hexagonal LaCl3 by PBE -> volume of the unit cell 218.3 Å³, number of atoms in the cell 8
monoclinic Cu2SnS3 (Cc) by r2SCAN+rVV10 -> volume of the unit cell (24 atoms) 473.3 Å³
tetragonal AgIn3As2Te2 (P-4m2) by PBEsol -> volume of the unit cell 244.5 Å³, number of atoms in the cell 8, volume per atom 30.56 Å³
hexagonal Au3Cu3Sn2 (P-6m2) by PET-OMat-S (machine-learned potential) -> volume of the unit cell (8 atoms) 139.8 Å³